Calculated properties

| Formula | Space group | Method | Remark | Result |
|---|---|---|---|---|
| Al$_{2}$ZnLaGe | #42 | DFT-PBEsol | - | volume of the conventional unit cell 389.5 Å³; number of formula units Z 4 |
| ordered MnCo$_{2}$Si$_{0.5}$Ge$_{0.5}$ | #123 | PET-OMat-S (machine-learned potential) | - | conventional cell volume 91.95 Å³; number of atoms in the cell 8 |
| BaPdSi | P213 | DFT-r2SCAN | - | unit-cell volume (12 atoms) 301.1 Å³ |
| RbTlZn2Bi2 | P-3m1 | PET-OMat-S (machine-learned potential) | - | unit cell volume 207.3 Å³; number of formula units Z 1; volume per atom 34.55 Å³ |
| Sn$_{4}$CoMg | #140 | DFT-PBE | - | unit cell volume 531.8 Å³; number of formula units Z 4 |
| ordered HfTe$_{0.25}$Se$_{0.75}$ | #5 | DFT-r2SCAN | - | unit cell volume (16 atoms) 327.1 Å³; volume per atom 20.44 Å³ |
| Mn$_{2}$HoO$_{4}$ | #10 | r2SCAN+U | - | volume of the conventional unit cell (14 atoms) 177.2 Å³; volume per atom 12.66 Å³ |
| Cu$_{3}$Ru$_{3}$Ti$_{4}$ | #62 | DFT-r2SCAN | - | unit cell volume 1096 Å³; number of atoms in the cell 80 |
| Ta3Ti3Ge2Si | P-62m | DFT-PBEsol | - | volume of the conventional unit cell (Z = 1) 141.8 Å³ |
| Pd$_{3}$Co | #139 | MEAM (force field) | - | volume of the unit cell (Z = 2) 108.8 Å³ |
| Ti$_{2}$SrPbO$_{6}$ | #38 | MACE-MPA-0 (machine-learned potential) | - | unit cell volume (20 atoms) 253.9 Å³; volume per atom 12.70 Å³ |
| VNbK$_{2}$O$_{6}$ | #12 | DFT-PBEsol | - | unit-cell volume 620.0 Å³; number of atoms in the cell 40 |
| Pd$_{4}$GeSi$_{3}$ | #146 | DFT-PBEsol | - | volume of the conventional unit cell (hexagonal axes) 345.1 Å³; number of formula units Z 3 |
| InTi$_{2}$N MAX phase | - | DFT-PBEsol | - | cell volume V 112.2 Å³; number of atoms in the cell 8; volume per atom 14.03 Å³ |
| KRbNaSb | #216 | HSEsol | - | unit-cell volume 598.7 Å³; number of atoms in the cell 16 |
| D019 lanthanum trialuminide | - | revPBE | - | unit cell volume (Z = 2) 182.2 Å³; volume per atom 22.78 Å³ |
| CdK$_{2}$SiTe$_{4}$ | #121 | PET-MAD-S 1.6 (machine-learned potential) | - | cell volume V (16 atoms) 532.1 Å³ |
| TlSr2IrO6 | P-1 | DFT-r2SCAN | - | unit cell volume 138.2 Å³; number of atoms in the cell 10; volume per atom 13.82 Å³ |
| ReCs$_{3}$O$_{5}$ | #63 | r2SCAN+rVV10 | - | unit cell volume 754.2 Å³; number of atoms in the cell 36; volume per atom 20.95 Å³ |
| orthorhombic tin monosulfide | #62 | DFT-r2SCAN | - | cell volume (8 atoms) 213.1 Å³ |
| orthorhombic iron diselenide | - | DFT-PBE | doubtful | unit cell volume (6 atoms) 100.4 Å³ |
| SnZrSe$_{4}$ | #74 | MACE-MPA-0 (machine-learned potential) | - | volume of the unit cell (24 atoms) 677.1 Å³ |
| titanium disulfide | #164 | GFN1-xTB (tight binding) | doubtful: it relaxed to a cell whose proportions differ from the given one's by over 8% | conventional cell volume (Z = 1) 51.96 Å³ |
| KCs$_{2}$As | #198 | DFT-PBE | - | cell volume 719.7 Å³; number of atoms in the cell 16; volume per atom 44.98 Å³ |
| Hf$_{2}$SiGeTe$_{8}$ | #8 | PBE+D3(BJ) | - | unit cell volume 662.9 Å³; number of formula units Z 2; volume per atom 27.62 Å³ |
| Os$_{2}$W$_{2}$N | #166 | vdW-DF-cx | - | volume of the conventional unit cell (hexagonal axes) 191.4 Å³; number of formula units Z 3; volume per atom 12.76 Å³ |
| double perovskite barium indium niobate | - | MACE-MPA-0+D3(BJ) (machine-learned potential) | - | unit cell volume 584.2 Å³; number of formula units Z 4 |
| AgCsO | #139 | DFT-r2SCAN | - | unit cell volume (24 atoms) 652.1 Å³; volume per atom 27.17 Å³ |
| YSeCl | #59 | r2SCAN+D3(BJ) | - | volume of the conventional unit cell 171.5 Å³; number of atoms in the cell 6 |
| Pt$_{8}$Mn$_{2}$Ti | #12 | DFT-r2SCAN | - | conventional cell volume 331.3 Å³; number of atoms in the cell 22; volume per atom 15.06 Å³ |
| In$_{4}$HgAs$_{4}$Se | #160 | r2SCAN+rVV10 | - | volume of the unit cell (hexagonal axes) 849.3 Å³; number of atoms in the cell 30 |
| Y$_{2}$GeSi$_{2}$ | #71 | PET-MAD-S 1.6 (machine-learned potential) | - | cell volume (10 atoms) 209.5 Å³ |